Simulation summary

| Compound | Space group | System | Method | Remark | Result |
|---|---|---|---|---|---|
| chromium diarsenide | P63/mmc | - | PBEsol | - | shear modulus (VRH average) 47.85 GPa; aggregate Young's modulus Y (VRH) 125.4 GPa; elastic stiffness c11 137.1 GPa; elastic stiffness c12 86.01 GPa; elastic stiffness c13 68.59 GPa; elastic stiffness c33 320.9 GPa |
| PtSnSe4 | P2/m | electron carriers | HSE06 with spin–orbit coupling | - | S at carrier concentration 1e+18 cm⁻³ and T = 900 K -280 μV/K; S at carrier concentration 1e+19 cm⁻³ and T = 900 K -539 μV/K; S at carrier concentration 1e+20 cm⁻³ and T = 900 K -356 μV/K; S at carrier concentration 1e+21 cm⁻³ and T = 900 K -162 μV/K |
| indium niobate | P2/c | electron carriers | HSE06 with spin–orbit coupling | - | S at carrier concentration 1e+18 cm⁻³ and T = 600 K -739 μV/K; S at carrier concentration 1e+19 cm⁻³ and T = 600 K -541 μV/K; S at carrier concentration 1e+20 cm⁻³ and T = 600 K -346 μV/K; S at carrier concentration 1e+21 cm⁻³ and T = 600 K -166 μV/K |
| SnCl3Br | Pmn21 | - | PET-OMat-S+D3(BJ) (machine-learned potential) | - | lowest optical-branch frequency at the BZ center (negative for an imaginary mode) 20.20 cm^-1 |
| CoRhPt | C2/m | - | r²SCAN | - | (ρλ)_max (worst transport axis) 12.4 ×10⁻¹⁶ Ω m²; spin polarization of the current 34 % |
| Mg4Rh2PtAu | R-3m | +1% biaxial strain in the (0001) plane | LDA | - | electronic DOS in a window of about ±0.2 eV centered on the Fermi energy 0.196 states/eV per atom |
| YPd2Al | P63/mmc | at 9 GPa | HSE06 | - | lowest optical-branch frequency at the BZ center (negative for an imaginary mode) 82.84 cm^-1 |
| 2H-TaSe2 | P63/mmc | -3% uniaxial strain along [11-20] | LDA | - | electronic DOS in a window of about ±0.2 eV centered on the Fermi energy 0.816 states/eV per atom |
| Ac2(CN2)S2 | C2/m | - | r²SCAN | - | electron effective mass m_n* (density of states) 3.5 mₑ; conduction band effective density of states N_c at 300 K 1.6e+20 cm^-3; E_CB2 − E_CB1 0.63 eV; hole effective mass 1.3 mₑ; m_dh* 3.0 mₑ; effective density of states in the valence band at 300 K 1.3e+20 cm^-3 |
| CaBe2As2 | P-3m1 | - | r²SCAN | - | D_calc 3.92 g/cm^3; ΔE vs. competing phases -105 meV per atom; cohesive energy 3.84 eV atom⁻¹ |
| monolayer SnS on Fe(110) | - | - | r2SCAN+rVV10 | the sheet didn't stay whole | rigid work of separation 3.241 J m⁻²; interlayer spacing at the contact 2.409 Å; work function Φ of the contact 5.039 eV; change in vacuum level upon adsorption of the 2D material -0.199 eV |
| 1T-hafnium diselenide | - | +1.5% biaxial strain in the (0001) plane | r2SCAN+D3(BJ) | - | ε_⊥ (normal to the (0001) plane) -0.670 % |
| Cd7ZnTe8 | F-43m | Te on Cd's site, site 4a at 0 0 0, in the growth that favours it most | r2SCAN+rVV10 with HSE06 band edges | further charges may be stable | defect formation energy with E_F halfway between the VBM and CBM 1.51 eV |
| ilmenite CdTiO3 | R-3 | - | r²SCAN | - | elastic constant C15 13.3 GPa |
| LiIrTeO6 | P-31c | - | HSE06 | - | highest Ir on-site moment magnitude within atom-centered spheres 0.89 Bohr magnetons; highest O on-site moment magnitude within atom-centered spheres 0.11 Bohr magnetons |
| alpha-lithium orthoborate | - | substitutional Ce impurity at the Li site (Ce_Li), site 4e at 0.01 0.23 0.48 | r2SCAN with HSE06 band edges | further charges may be stable | FWHM at 300 K of the luminescence from hole capture by a centre of charge +1 0.86 eV |